Simulation summary

r²SCAN with HSE06 band edges gives a Rb vacancy defect in RbZn$_4$(BO$_3$)$_3$ [No. 13] (in the growth that favours it most) (remark: further charges may be stable) an E$_f$(q = 0, E$_F$ = E$_{VBM}$) of 2.20 eV and an E$_f$(q = -1, E$_F$ = E$_{VBM}$) of 3.46 eV. r²SCAN with HSE06 band edges gives C on Al's site in ScAl3C3 [P63/mmc] (site 2c at 1/3 2/3 0.25, in the growth that favours it most) (remark: further charges may be stable) an E$_f$(q = +1, E$_F$ = E$_{VBM}$) of 3.08 eV and an E$_f$(q = 0, E$_F$ = E$_{VBM}$) of 3.83 eV. r²SCAN with HSE06 band edges gives a substitutional Co impurity at the Zr site in monoclinic zirconia (in the growth that favours it most) an E$_f$(q = 0, E$_F$ = E$_{VBM}$) of 2.77 eV, an E$_f$(q = -1, E$_F$ = E$_{VBM}$) of 4.19 eV and an E$_f$(q = -2, E$_F$ = E$_{VBM}$) of 6.60 eV. r²SCAN with HSE06 band edges predicts that a substitutional Sn impurity at the In site in CaFe2O4-type strontium indate (site 4c at 0.08 0.25 0.89, in the growth that favours it most) (remark: further charges may be stable) has an E$_f$(q = +1, E$_F$ = E$_{VBM}$) of -2.96 eV and an E$_f$(q = 0, E$_F$ = E$_{VBM}$) of 0.48 eV. r²SCAN with HSE06 band edges predicts that a substitutional S impurity at the Cl site in ErBi$_2$O$_4$Cl [No. 123] (in the growth that favours it most) (remark: further charges may be stable) has an E$_f$(q = +1, E$_F$ = E$_{VBM}$) of 1.40 eV, an E$_f$(q = 0, E$_F$ = E$_{VBM}$) of 0.97 eV and an E$_f$(q = -1, E$_F$ = E$_{VBM}$) of 2.03 eV. r²SCAN with HSE06 band edges predicts that Ga on In's site in ZrAuIn [F-43m] (in the growth that favours it most) has an E$_f$(q = 0, E$_F$ = E$_{VBM}$) of 0.21 eV. r²SCAN+rVV10 with HSE06 band edges gives interstitial Sb in Al4Sb3As [P-43m] (in the growth that favours it most) (remark: further charges may be stable) an E$_f$(q = +3, E$_F$ = E$_{VBM}$) of 1.66 eV, an E$_f$(q = +2, E$_F$ = E$_{VBM}$) of 2.28 eV and an E$_f$(q = 0, E$_F$ = E$_{VBM}$) of 3.52 eV. r²SCAN with HSE06 band edges predicts that interstitial C in rhombohedral Al4C3 [R-3m] (in the growth that favours it most) has an E$_f$(q = -2, E$_F$ = E$_{VBM}$) of 6.62 eV.